Computed values

r2SCAN meta-GGA predicts that tetragonal Nb₃Co₅B₂ [P4/mbm, tetragonal] has a magnetic moment of 0.6 μB per atom.
DFT-LDA predicts that the (110) surface of Rb2RhCo2S4 [Fmmm] (9.8 Å film) has a magnetic moment of 0.4 μB per atom.